First-principles data

Compound, Space group, Method, Result
Y₆RhTe₅, C2/m, r2SCAN+rVV10, Y-4d N(EF) per eV per Y atom 0.71; Rh-4d N(EF) per eV per Rh atom 0.13; Te-5s N(EF) per eV per Te atom 0.005; Te-5p N(EF) per eV per Te atom 0.073
MgSn(AsO₄)₂, C2/m, r²SCAN, stiffness coefficient c44 53.7 GPa; stiffness coefficient c55 72.7 GPa; stiffness coefficient c66 45.0 GPa; stiffness coefficient c15 13.2 GPa; stiffness coefficient c25 12.7 GPa; stiffness coefficient c35 18.8 GPa